Computed values

r2SCAN+rVV10 run on fcc Au(100)/WC-type MoP(10-10) interface finished: work of interfacial separation = 1.94 J m-2, d_min (film–substrate) = 2.33 Å, CPD = -0.20 eV
DFT (PBEsol) run on cubic cesium telluride (Cs2Te) (Fm-3m, cubic) finished: V/N = 56.4 Å³ per atom